First-principles data

At the PET-OMat-S (machine-learned potential) level, HfZrV2N4 (P3m1) (remark: doubtful: it includes the strain energy of another functional's geometry) shows a heat of formation of -1.0 eV/atom.
At the GGA-PBEsol level, HgAsP (C2) shows a density of states within about 0.2 eV of the Fermi energy of 0.309 states/eV per atom.
At the WC level, Pb₂RuTaO₆ (P4/mmm) shows a computed bandgap of 0.0 eV.
At the rigid-ion Morse (force field) level, MgZnSnO4 (Imma) shows a bulk modulus K of 152 GPa.
According to r²SCAN+rVV10 shifted to the HSE06 gap, C₁₅H₁₀BrClO₃S (P-1) has a refractive index at 589 nm in a direction 32° from the a axis of 1.73, a 589 nm refractive index along an indicatrix axis inclined at 20° to b of 1.90 and a n (λ = 589 nm, E at 4° to c) of 2.03.
At the MEAM (force field) level, MnFe₂ (Cmcm) ((100) biaxial strain, ε∥ = +2.4%, ε⊥ = 0) shows a lowest zone-center optical phonon frequency (negative if imaginary) of 79.03 cm⁻¹.
At the r²SCAN level, La₂Ir₃ZnGe₄ (P-4m2) shows a density ρ of 10.6 g cm⁻³.
At the r²SCAN+U level, MnTaMoO₆ (P4₂nm) (at T = 600 K) shows a cubic anharmonicity of the forces at classical thermal amplitudes as a percentage of the harmonic term of 21, a percentage contribution of four-phonon processes to the scattering of heat-carrying phonons of 18 and a percentage contribution of tunneling to thermal conductivity of 32.
At the r²SCAN+rVV10 level, K3Au3As2 (R-3m) shows a hole effective mass in the ab plane of 0.44 m0 and a hole effective mass along the c axis of 2.5 m0.
According to r²SCAN, KMo₂S₄ (P2) has a n(K 3p) per atom summed over filled states of 6.0, a band center ε_3p − E_VBM of occupied K states of -14.39 eV, a n(Mo 4d) per atom summed over filled states of 5.0, a band center ε_4d − E_VBM of occupied Mo states of -3.15 eV, a n(S 3p) per atom summed over filled states of 4.5 and a band center ε_3p − E_VBM of occupied S states of -3.47 eV.
According to GGA-PBEsol, CaTl₂SiSe₄ (I-42m) has a lowest zone-center optical phonon frequency (negative if imaginary) of 26.00 cm⁻¹.
At the r²SCAN level, CdPbPSb (I2₁2₁2₁) (using the CdPbAsSb cell parameters) shows a computed bandgap of 0.0 eV.
At the r²SCAN level, Ti₃Ru₂Au (P4/mmm) shows an average interband contribution to Im(ε) in the 800–2500 nm range of 32.
According to HSE06 + spin-orbit coupling, electrons in Cu2GaBSe4 (I-4) has a 900 K Seebeck coefficient when doped to 1e+18 carriers per cubic centimeter of -462 uV/K, a 900 K Seebeck coefficient when doped to 1e+19 carriers per cubic centimeter of -278 uV/K and a 900 K Seebeck coefficient when doped to 1e+20 carriers per cubic centimeter of -159 uV/K.
According to r²SCAN, Mg₂Pd₂Sn (P4/mbm) has a DOS at the Fermi level of 0.31 per eV per atom.
According to r²SCAN with HSE06 band edges, a nitrogen vacancy defect (VN) in Ca₄SiN₄ (P2₁/c) (Wyck. 4e, frac. coords [0.4, 0.53, 0.6]) (remark: further charges may be stable) has a number of unpaired electrons (q = +3) of 0.00, a number of unpaired electrons (q = +2) of 1 and a number of unpaired electrons (q = +1) of 0.00.
According to r²SCAN, Cu₂Au₃Zn₃ (P-62m) has a N(EF) with SOC of 0.27 per eV per atom.
According to r²SCAN shifted to the HSE06 gap, CaBi2InO6 (R3) has a refractive index extrapolated to infinite wavelength of 2.48, a high-frequency dielectric constant ε∞ of 6.14, a refractive index at 589 nm of 2.30, a Δn (long-wavelength limit) of 0.013, a birefringence value (Δn) at λ = 589 nm of 0.229 and a photon energy at which the direct absorption coefficient reaches 1 μm⁻¹ of 1.35 eV.
According to Eliashberg theory (on r²SCAN's linear response, with PBEsol's spin-orbit correction), Sr₂GaIrAsO₃ (P4/nmm) (spin-orbit: if heavy) has a r2SCAN superconducting transition temperature from isotropic Eliashberg theory including any spin-orbit correction of 4.4 K, an anisotropic Eliashberg Tc with the r2SCAN functional (incl. SOC correction, if any) of 4.7 K, an electron-phonon coupling strength from r²SCAN with any correction for spin-orbit interaction of 0.81, a logarithmic average phonon frequency ω_log in r2SCAN, including any spin-orbit correction of 10.6 meV, a γ (r2SCAN, with SOC correction if any) of 5.36 mJ/(mol K²) and a London magnetic penetration depth of the defect-free crystal (r2SCAN plus any SOC correction) of 111 nm.
At the r²SCAN+U level, CsK₂NpCl₆ (P2₁/c) shows a computed minimum direct band gap of 2.84 eV and a computed electronic band gap Eg with SOC included of 2.69 eV.
According to r²SCAN+rVV10 shifted to the HSE06 gap, Na₂CeMgSe₄ (P2/m) has a n (λ = 589 nm, E at 31° to c) of 2.70, a refractive index along the b axis at 589 nm of 3.35 and a refractive index at 589 nm in a direction 12° from the a axis of 3.39.
At the r²SCAN level, MgPdCu₄ (F-43m) shows a real part of the dielectric constant at a wavelength of 633 nm of -9.3 and an imaginary part of the relative permittivity at 633 nm of 19.
According to HSE06, Cu₃Ir₄Ge₂ (P-3m1) (using the Cu₃Co₄Ge₂ cell parameters) has a computed bandgap of 0.0 eV.
According to rSCAN, Pt₂Si₂S₃O₃ (Cm) (remark: doubtful: it includes the strain energy of another functional's geometry) has a mixing energy relative to PtSiS₃ and PtSiO₃ in the C2/m structure of 3.961 meV/atom.